Q: What does r2SCAN meta-GGA give for orthorhombic ScAsS [Pnma, No. 62]?
A: The theoretical direct band gap is 0.45 eV.

Q: What does r2SCAN+rVV10 give for orthorhombic RuIrSe4 [Pmn21, No. 31]?
A: The theoretical direct band gap is 0.38 eV.

Q: What does HSE06 hybrid DFT give for tetragonal ZnBe3Se4 [I-42m, No. 121]?
A: The theoretical direct band gap is 3.53 eV and the theoretical SOC-corrected band gap is 3.38 eV.

Task: estimate the HSE06 hybrid DFT result for triclinic C15H12MoN2O6 [P-1, No. 2].
Answer: theoretical direct band gap 1.92 eV and theoretical SOC-corrected band gap 1.87 eV

Q: What does HSE06 hybrid DFT give for monoclinic Li3Gd(BO3)2 [P21/c, No. 14]?
A: The theoretical direct band gap is 6.92 eV.

Task: estimate the r2SCAN meta-GGA result for trigonal zinc hexafluorogermanate (ZnGeF6) [P-31c, No. 163].
Answer: theoretical direct band gap 5.51 eV

Task: estimate the HSE06 hybrid DFT result for cubic Na6O(AsO4)I [F-43m, No. 216].
Answer: theoretical direct band gap 3.69 eV, theoretical SOC-corrected band gap 3.61 eV and theoretical Eg^dir (with SOC) 3.66 eV

Task: estimate the HSE06 hybrid DFT result for rhombohedral CaSn(CO3)2 [R-3, No. 148].
Answer: theoretical direct band gap 4.85 eV, theoretical SOC-corrected band gap 4.76 eV and theoretical Eg^dir (with SOC) 4.80 eV